Task: estimate the r²SCAN result for Chevrel-phase Mo6PrS8.
Answer: cell volume (hexagonal axes, 45 atoms) 840.6 Å³

Q: What does r²SCAN give for Ge4Si5O18 (C2)?
A: The cell volume (Z = 2) is 702.0 Å³.

Task: estimate the PBEsol result for Sr2TeO5 (C2/c).
Answer: cell volume (32 atoms) 453.6 Å³

Q: What does HSE06 give for AgCdBr3 (R3c)?
A: The cell volume (hexagonal axes, 30 atoms) is 845.7 Å³.